DFT results

Within r²SCAN with HSE06's opening, amorphous SiO2/largely crystalline HfO2 with an oxide layer of Ac (dose 3.6×10¹⁴ cations/cm²) (remark: a learned potential made the glass; this method failed its lab check) is found to have a computed slab band gap of 4.969 eV.

a-SiO2/largely crystalline HfO2 with a dipole layer of mixed oxide, 75% Na plus 25% Mo was studied in r²SCAN with HSE06's opening (remark: a learned potential made the glass), where its computed slab band gap equals 3.611 eV.

Within r²SCAN with HSE06's opening, amorphous SiO2/largely crystalline HfO2 with a layer of Eu oxide (remark: a learned potential made the glass; 4f levels left out) is found to have a computed slab band gap of 5.019 eV.

Within r²SCAN with HSE06's opening, amorphous SiO2/largely crystalline HfO2 with an oxide layer of 50% Ca and 50% U (remark: a learned potential made the glass) is found to have a computed slab band gap of 2.703 eV.